Computed values

[MACE-MPA-0 (machine-learned potential)] half-Heusler ScNiSb (F-43m): cell volume V = 228.1 Å³, number of atoms in the cell = 12
[r²SCAN] Zn₂₄Cr₇UN₃₂ (Cm): cell volume V (128 atoms) = 1472 Å³
[r²SCAN] TiO2 (Pnma): cell volume V = 198.3 Å³, number of atoms in the cell = 12, volume per atom = 16.53 Å³
[GGA-PBEsol] LaNiRuIn₂ (P4/nmm): cell volume V (10 atoms) = 208.1 Å³